DFT results

Q: What does r²SCAN give for NiAs-type cobalt monoarsenide?
A: The ρλ figure of merit along the worst transport axis is 14.0 ×10⁻¹⁶ Ω m².

Q: What does r²SCAN give for ScNiB2 (Pnma, #62)?
A: The ρλ figure of merit along the worst transport axis is 21.8 ×10⁻¹⁶ Ω m².

Task: estimate the r²SCAN result for Mg8Pd2In (C2/m).
Answer: ρλ figure of merit along the worst transport axis 17.7 ×10⁻¹⁶ Ω m²

Task: estimate the r²SCAN result for YPt3Ga2 (P63/mmc, #194).
Answer: ρλ figure of merit along the worst transport axis 19.0 ×10⁻¹⁶ Ω m²

Task: estimate the r²SCAN+rVV10 result for TlHgAuTe2 (P2/c, #13).
Answer: ρλ figure of merit along the worst transport axis 786 ×10⁻¹⁶ Ω m²

Task: estimate the r²SCAN result for SrMg6Cu2 (P4/mmm, #123).
Answer: ρλ figure of merit along the worst transport axis 15.3 ×10⁻¹⁶ Ω m²

Q: What does r²SCAN give for Sc6PTe5 (C2/m, #12)?
A: The ρλ figure of merit along the worst transport axis is 44.8 ×10⁻¹⁶ Ω m² and the degree of transport spin polarisation is -72 %.

Task: estimate the r²SCAN result for YSc5Pd6 (Cmmm, #65).
Answer: ρλ figure of merit along the worst transport axis 9.91 ×10⁻¹⁶ Ω m²

Q: What does r²SCAN give for ScRh4ZnGa2 (P4/mmm, #123)?
A: The ρλ figure of merit along the worst transport axis is 25.0 ×10⁻¹⁶ Ω m².

Q: What does r²SCAN give for Y3As2S (Immm, #71)?
A: The ρλ figure of merit along the worst transport axis is 25.6 ×10⁻¹⁶ Ω m².

Q: What does r²SCAN give for Ta8Ir (I4/mmm, #139)?
A: The ρλ figure of merit along the worst transport axis is 13.8 ×10⁻¹⁶ Ω m².

Q: What does r²SCAN give for ErZnTl (P63/mmc, #194)?
A: The ρλ figure of merit along the worst transport axis is 31.4 ×10⁻¹⁶ Ω m².

Q: What does r²SCAN give for Y2PdSn3 (Cm, #8)?
A: The ρλ figure of merit along the worst transport axis is 27.4 ×10⁻¹⁶ Ω m².

Task: estimate the r²SCAN result for LaRh2O5 (Pnma, #62).
Answer: ρλ figure of merit along the worst transport axis 156 ×10⁻¹⁶ Ω m² and degree of transport spin polarisation -100 %

Q: What does r²SCAN give for Sr6Au2S (Pnnm, #58)?
A: The ρλ figure of merit along the worst transport axis is 54.1 ×10⁻¹⁶ Ω m².

Q: What does r²SCAN+rVV10 give for Ca2SnBi6 (C2/m, #12)?
A: The ρλ figure of merit along the worst transport axis is 35.4 ×10⁻¹⁶ Ω m².